{"compound": "CaPtSi", "space_group": "P2₁/c", "method": "DFT-r2SCAN", "interband ε2 (0.5 eV)": 20, "interband ε2 (0.75 eV)": 21, "interband ε2 (1 eV)": 24, "interband ε2 (1.25 eV)": 28, "interband ε2 (1.5 eV)": 29, "interband ε2 (2 eV)": 18}
{"compound": "Fe₃Sn", "space_group": "I4/mmm", "method": "DFT-r2SCAN", "interband ε2 (3 eV)": 13, "interband ε2 (5 eV)": 7.3}
{"compound": "NbPt₆Sn", "space_group": "P4/mmm", "method": "DFT-r2SCAN", "interband ε2 (3 eV)": 24, "interband ε2 (5 eV)": 8.6}
{"compound": "Sr₃Pd₄Bi₂", "space_group": "C2/m", "method": "r2SCAN+rVV10", "interband ε2 (0.5 eV)": 12, "interband ε2 (0.75 eV)": 18, "interband ε2 (1 eV)": 22, "interband ε2 (1.25 eV)": 19, "interband ε2 (1.5 eV)": 21, "interband ε2 (2 eV)": 16}